{"compound": "SnAsO4F", "space_group": "Pnma, No. 62", "method": "DFT (r2SCAN)", "mean Bader charge (Sn) [e]": 2.77, "mean Bader charge (As) [e]": 2.92, "mean Bader charge (O) [e]": -1.23, "mean Bader charge (F) [e]": -0.76}